At the vdW-DF3-opt1 level, As2Mg2PSbSi2 (C2) (+3% equibiaxial strain in (001), other strain components zero) shows a strain-induced change in total energy of 17.30 meV per atom and a mean in-plane stress (negative in compression) of 3.757 GPa. At the CHGNet 0.3.0 (machine-learned potential) level, tetragonal CuO2Sr (under uniaxial strain of +1.5% in the [001] direction, other dimensions fixed) shows a strain-induced change in total energy of 1.256 meV per atom and a uniaxial tensile stress (negative in compression) of 2.008 GPa. At the rev-vdW-DF2 level, Mo3S7SnTe (P3m1) (shear strain of +4.5% between the [1-100] and [0001] directions) shows a strain-induced change in total energy of 0.911 meV per atom and a shear stress component of 0.408 GPa. At the r2SCAN+D3(BJ) level, F2O6P2Te (P-3) (+1% equibiaxial strain in (0001), other strain components zero) shows a strain-induced change in total energy of 0.552 meV per atom and a mean in-plane stress (negative in compression) of 0.623 GPa. According to PBEsol, BiGaF6 (bismuth gallium fluoride) (R-3) (+1% equibiaxial strain in (11-20), other strain components zero) has a strain-induced change in total energy of 0.537 meV per atom and a mean in-plane stress (negative in compression) of 0.558 GPa. According to r²SCAN, Cd3Mg2S3Se2 (R3m) (biaxially strained by -1.5% in the (0001) plane) has a strain-induced change in total energy of 3.447 meV per atom and a mean in-plane stress (negative in compression) of -1.452 GPa. At the MACE-MPA-0 (machine-learned potential) level, rutile GeO2 (shear strain of +5.4% between the [001] and [100] directions) shows a strain-induced change in total energy of 12.18 meV per atom and a shear stress component of 7.376 GPa. At the AM05 level, Ge7Si3 (R3m) (biaxially strained by +1% in the (0001) plane) shows a strain-induced change in total energy of 2.421 meV per atom and a mean in-plane stress (negative in compression) of 1.731 GPa. At the GFN1-xTB (tight binding) level, HfPd8 intermetallic (I4/mmm) (+1% strain applied along the [001] axis) shows a strain-induced change in total energy of 0.383 meV per atom and a uniaxial tensile stress (negative in compression) of 0.736 GPa. At the r²SCAN level, Cs5K3S2Se2 (Cm) (+1.2% uniaxial strain along [100]) shows a strain-induced change in total energy of 0.227 meV per atom and a uniaxial tensile stress (negative in compression) of 0.138 GPa. At the CHGNet 0.3.0 (machine-learned potential) level, Ba2HfZrF12 (barium hafnium zirconium fluoride) (C222) (biaxially strained by +0.5% in the (100) plane) shows a strain-induced change in total energy of 0.363 meV per atom and a mean in-plane stress (negative in compression) of 0.743 GPa. At the r²SCAN level, Ba2WO5 (Pnma) (+1.5% shear strain between [001] and [100]) shows a strain-induced change in total energy of 0.549 meV per atom and a shear stress component of 0.751 GPa. According to MACE-MPA-0 (machine-learned potential), In7Te (indium telluride) (Fm-3m) (-1.5% strain applied along the [110] axis) has a strain-induced change in total energy of 0.234 meV per atom and a uniaxial tensile stress (negative in compression) of -0.179 GPa. At the MACE-MPA-0 (machine-learned potential) level, Hf2TiNi4Ge4 (hafnium titanium nickel germanide) (Immm) (+1.6% strain applied along the [010] axis) shows a strain-induced change in total energy of 1.730 meV per atom and a uniaxial tensile stress (negative in compression) of 2.348 GPa. According to HSE03, TiAg3 intermetallic (P63/mmc) (biaxially strained by +2% in the (0001) plane) (remark: doubtful) has a strain-induced change in total energy of 7.365 meV per atom and a mean in-plane stress (negative in compression) of 3.219 GPa. At the r2SCAN+D3(BJ)-ATM level, Rb2Li2ThO4 (C2/m) (+0.75% biaxial strain in the (010) plane) shows a strain-induced change in total energy of 0.749 meV per atom and a mean in-plane stress (negative in compression) of 0.986 GPa. At the LAK level, Mg2N4SiSn (I-42m) (+1% strain applied along the [001] axis) shows a strain-induced change in total energy of 0.549 meV per atom and a uniaxial tensile stress (negative in compression) of 1.706 GPa. At the r²SCAN level, cubic double perovskite AlNbO6Sr2 (+1.2% strain applied along the [111] axis) shows a strain-induced change in total energy of 1.631 meV per atom and a uniaxial tensile stress (negative in compression) of 3.674 GPa. According to SevenNet-0+D3(BJ) (machine-learned potential), Ga4S3Te (Pm) (shear strain of +2.25% between the [100] and [010] directions) has a strain-induced change in total energy of 0.743 meV per atom and a shear stress component of 0.447 GPa. According to rev-vdW-DF2, Nb2SeTe5Zr (P3m1) (biaxially strained by +2.4% in the (0001) plane) (remark: doubtful) has a strain-induced change in total energy of 10.07 meV per atom. According to r2SCAN+D3(BJ), Al3AsInP3 (Pmm2) (biaxially strained by +1.5% in the (001) plane) has a strain-induced change in total energy of 3.675 meV per atom and a mean in-plane stress (negative in compression) of 1.754 GPa. At the PET-OMat-S+D3(BJ) (machine-learned potential) level, ScAgSe2 (scandium silver selenide) (R3m) (+3% strain applied along the [0001] axis) shows a strain-induced change in total energy of 5.330 meV per atom and a uniaxial tensile stress (negative in compression) of 2.565 GPa. According to PET-OMat-S (machine-learned potential), ε-NTa (P-62m) (biaxially strained by +1.6% in the (0001) plane) has a strain-induced change in total energy of 11.60 meV per atom and a mean in-plane stress (negative in compression) of 9.801 GPa. At the LDA level, alpha-PbO (P4/nmm) (+3% uniaxial strain along [001]) shows a strain-induced change in total energy of 0.915 meV per atom and a uniaxial tensile stress (negative in compression) of 0.490 GPa. At the CHGNet 0.3.0 (machine-learned potential) level, B2 AlRu (under uniaxial strain of -4.5% in the [111] direction, other dimensions fixed) shows a strain-induced change in total energy of 25.54 meV per atom and a uniaxial tensile stress (negative in compression) of -15.10 GPa. According to r2SCAN+D3(BJ), rhombohedral S2W (-0.5% strain applied along the [11-20] axis) has a strain-induced change in total energy of 0.361 meV per atom and a uniaxial tensile stress (negative in compression) of -1.227 GPa. At the PET-MAD-S 1.6 (machine-learned potential) level, zinc-blende CdSe (F-43m) (+2% biaxial strain in the (110) plane, other dimensions held) shows a strain-induced change in total energy of 7.525 meV per atom and a mean in-plane stress (negative in compression) of 2.000 GPa. According to MACE-MPA-0 (machine-learned potential), RbTe (rubidium telluride) (Pbam) (+0.8% strain applied along the [100] axis) has a strain-induced change in total energy of 0.094 meV per atom and a uniaxial tensile stress (negative in compression) of 0.089 GPa. According to SevenNet-0 (machine-learned potential), BNbO4 (F-43m) (biaxially strained by -1% in the (001) plane) has a strain-induced change in total energy of 1.210 meV per atom and a mean in-plane stress (negative in compression) of -1.039 GPa. At the PBEsol level, Lu2Cr2C3 (lutetium chromium carbide) (C2/m) (biaxially strained by -0.8% in the (100) plane) shows a strain-induced change in total energy of 1.188 meV per atom and a mean in-plane stress (negative in compression) of -1.971 GPa. According to EAM (force field), TaCoNi2 intermetallic (Amm2) (biaxially strained by -1.5% in the (001) plane) has a strain-induced change in total energy of 5.839 meV per atom and a mean in-plane stress (negative in compression) of -5.260 GPa. At the PET-OMAD-S (machine-learned potential) level, Ni3Sn4 (C2/m) (+1.5% shear strain between [001] and [010]) shows a strain-induced change in total energy of 0.674 meV per atom and a shear stress component of 0.803 GPa.